cubic Na₃Ga₃As₄O₁₂ (I4̄3d, cubic), neutral gallium-site vacancy (V_{Ga}) / r²SCAN / total magnetic moment difference (cell with one vacancy minus perfect cell): 3 Bohr magnetons
orthorhombic Na₂ZnH₂Te (Pnma, orthorhombic), neutral zinc-site vacancy (V_{Zn}) / r²SCAN+rVV10 / total magnetic moment difference (cell with one vacancy minus perfect cell): 0.00 Bohr magnetons